Computed values

- IrP3O9 in P-1, Ir vacancy, site 1a at 0 0 0: r²SCAN with HSE06 band edges (remark: further charges may be stable) emission width at 300 K (electron capture at charge -2) 0.67 eV
- Ba2DySbO6 in Fm-3m, Mg on Dy's site: r²SCAN with HSE06 band edges emission width at 300 K (electron capture at charge 0) 0.62 eV
- SrTiO3 in Imma, Ni on Ti's site: r²SCAN with HSE06 band edges (remark: further charges may be stable; By its imaginary polar vibration the perfect crystal would distort at 0 K, and these numbers are for the undistorted form) emission width at 300 K (electron capture at charge 0) 0.67 eV
- Mg₂ZnS₃ in Cc, Mg interstitial: r²SCAN with HSE06 band edges (remark: further charges may be stable) emission width at 300 K (hole capture at charge 0) 0.47 eV
- Ac₃Si₂S₈I in C2/c, S-on-Si antisite: r²SCAN+rVV10 with HSE06 band edges (remark: further charges may be stable) emission width at 300 K (electron capture at charge -1) 0.51 eV
- InAl₂As₃ in Cc, In-site vacancy: r²SCAN+rVV10 with HSE06 band edges (remark: further charges may be stable) emission width at 300 K (hole capture at charge 0) 0.30 eV
- calcium oxalate in Pmna, F on the O site, 4h site at (0, 0.47, 0.18): r²SCAN with HSE06 band edges emission width at 300 K (hole capture at charge 0) 1.01 eV
- beta-aluminum titanate in Cmcm, F on the O site, 8f site at (0, 0.04, 0.62): r²SCAN with HSE06 band edges emission width at 300 K (hole capture at charge 0) 0.62 eV
- lithium hexafluorotantalate in R-3, S on the F site: r²SCAN with HSE06 band edges (remark: further charges may be stable) emission width at 300 K (hole capture at charge -1) 0.75 eV
- strontium thioaluminate in Fddd, Al-site vacancy, 32h site at (0.08, 0.3, 0.25): r²SCAN with HSE06 band edges (remark: further charges may be stable) emission width at 300 K (electron capture at charge -2) 0.51 eV
- Dy2O3 in Ia-3, interstitial Ru: DD-RSH-CAM (remark: further charges may be stable) emission width at 300 K (electron capture at charge +3) 0.64 eV
- Cs₂LiScCl₆ in R-3m, Cl-site vacancy, 18h site at (0.16, 0.84, 0.46): r²SCAN+rVV10 with HSE06 band edges emission width at 300 K (hole capture at charge 0) 0.57 eV
- CsKZrS₃ in C2/c, Cr on the Zr site: r²SCAN+rVV10 with HSE06 band edges (remark: further charges may be stable) emission width at 300 K (hole capture at charge -1) 0.46 eV
- aluminum molybdate in Pbcn, Mg on the Al site: r²SCAN with HSE06 band edges emission width at 300 K (electron capture at charge 0) 0.62 eV
- Ag₄CdSi₂S₇ in Cc, P on the Si site, site at 0.14 0.19 0.72, multiplicity 4, Wyckoff letter a: r²SCAN with HSE06 band edges emission width at 300 K (hole capture at charge 0) 0.47 eV
- ordered Hf₀.₈₇₅Zr₀.₁₂₅O₂ in P1, Nb on the Hf site, site at 0.02 0.02 0.5, multiplicity 1, Wyckoff letter a: r²SCAN with HSE06 band edges emission width at 300 K (hole capture at charge 0) 0.65 eV
- Zr₂ON₂ in P1, O-site vacancy, site at 0.52 0.06 0.84, multiplicity 1, Wyckoff letter a: r²SCAN with HSE06 band edges (remark: further charges may be stable) emission width at 300 K (hole capture at charge +1) 0.49 eV
- Ta₆O₁₃(TeO₃)₂ in P6₃/m, C on the O site, Wyckoff 12i, at 0.06 0.63 0.56 in direct coordinates: r²SCAN+rVV10 with HSE06 band edges (remark: further charges may be stable) emission width at 300 K (hole capture at charge -2) 0.57 eV
- ZnIn₂Te₃Se in P1, Fe on the Zn site: r²SCAN+rVV10 with HSE06 band edges (remark: further charges may be stable) emission width at 300 K (electron capture at charge +1) 0.20 eV
- Na2BeSiO4 in P21/c, Be vacancy: r²SCAN with HSE06 band edges emission width at 300 K (electron capture at charge -1) 0.82 eV
- ordered Cd₀.₅Zn₀.₅S in Pna2₁, Zn-site vacancy: r²SCAN with HSE06 band edges emission width at 300 K (electron capture at charge -1) 0.36 eV
- elpasolite Cs₂NaErCl₆, O on the Cl site: r²SCAN+rVV10 with HSE06 band edges emission width at 300 K (electron capture at charge 0) 0.69 eV
- AgCd2GaS4 in I-42m, Ga vacancy: r²SCAN with HSE06 band edges (remark: further charges may be stable) emission width at 300 K (electron capture at charge 0) 0.25 eV
- GaAl3N4 in Pm, Mg on Al's site, site 1a at 0.5 0 0.33: r²SCAN with HSE06 band edges (remark: further charges may be stable) emission width at 300 K (electron capture at charge 0) 0.53 eV